| compound | symmetry | method | result |
|---|---|---|---|
| alpha-cristobalite SiO2 | P43212 | LDA | cell volume 169.2 Å³; number of formula units Z 4 |
| Zr2Al | Amm2 | r2SCAN | cell volume V (12 atoms) 253.4 Å³ |
| FeAg2O3 | C2/m, No. 12 | PBE+U | cell volume V (24 atoms) 325.2 Å³ |
| Ni3Ta | Pmmn, No. 59 | r2SCAN | cell volume (8 atoms) 95.92 Å³ |
| Zr2Sc3Sb3 | P63/mcm, No. 193 | r2SCAN | unit-cell volume (Z = 2) 366.2 Å³ |
| PdRhSc2 | P4/mmm, No. 123 | r2SCAN-L | volume of the unit cell 69.61 Å³; number of atoms in the cell 4 |
| delafossite CuYO2 | R-3m, No. 166 | HSE06 | unit-cell volume (hexagonal axes, 12 atoms) 183.9 Å³ |
| ZrWB2 | Amm2 | r2SCAN | unit cell volume 93.60 Å³; number of atoms in the cell 8 |
| Th2Fe2Co15 | R-3m | r2SCAN | volume of the conventional unit cell (hexagonal axes, Z = 3) 741.0 Å³ |
| ordered Mg0.5Zn0.5Se | R3m, No. 160 | PBEsol | unit cell volume (hexagonal axes, 12 atoms) 290.8 Å³ |
| bct silicon | I4/mmm, No. 139 | LDA | unit-cell volume (8 atoms) 166.9 Å³ |
| Sn3PtIr2La3 | P-62m, No. 189 | r2SCAN | cell volume V 209.5 Å³; number of formula units Z 1; volume per atom 23.28 Å³ |
| PtBa2Si | Cmcm, No. 63 | r2SCAN | unit-cell volume (Z = 4) 448.0 Å³ |
| SrPt2GeAl | I-4m2 | LAK | volume of the unit cell (10 atoms) 205.7 Å³; volume per atom 20.57 Å³ |
| GaNiLu | Pnma, No. 62 | r2SCAN+rVV10 | unit-cell volume (12 atoms) 198.8 Å³ |
| In4O11N2 | C2, No. 5 | r2SCAN+rVV10 | volume of the unit cell (Z = 2) 434.5 Å³ |
| hafnium silicate | Cmmm, No. 65 | SevenNet-l3i5 (machine-learned potential) | conventional cell volume (Z = 2) 124.1 Å³ |
| Ta3NaN5 | Cmcm, No. 63 | r2SCAN | unit cell volume (Z = 4) 423.4 Å³ |
| RuNiSc4 | P4/mmm, No. 123 | r2SCAN | unit cell volume 117.6 Å³; number of atoms in the cell 6; volume per atom 19.60 Å³ |
| Hf3SiO8 | C2/m, No. 12 | SevenNet-0 (machine-learned potential) | unit cell volume (24 atoms) 275.2 Å³; volume per atom 11.47 Å³ |
| InCu2Th2 | P4/mbm, No. 127 | r2SCAN | unit cell volume (10 atoms) 227.2 Å³; volume per atom 22.72 Å³ |
| K3CrC6N6 | P21/c, No. 14 | r2SCAN | unit-cell volume (64 atoms) 1220 Å³ |
| AlGa5N6 | Cm, No. 8 | revPBE | cell volume 284.7 Å³; number of formula units Z 2 |
| Ba2PbSr3B2N6 | I4mm, No. 107 | vdW-DF3-opt1 | cell volume V (Z = 2) 520.9 Å³ |